Calculated properties

MgAgCl3 (R-3, rhombohedral) was studied in DFT-r2SCAN, where its cell volume per atom equals 22.2 Å³/atom.
Within r2SCAN+U+rVV10, KCaCrCl6 (P-31c, trigonal) is found to have a saturation magnetization of 0.14 T.
Within r2SCAN+U and HSE06, ordered Sr1.5Ca0.5NiWO6 (P1, triclinic) is found to have an ε(0) of 19.3.
P4/mmm FePt(001) on P42/mnm MnF2(100) was studied in r2SCAN+rVV10, where its minimum atom–atom distance between film and substrate equals 1.99 Å and its interface dipole potential step ΔV equals -0.22 eV.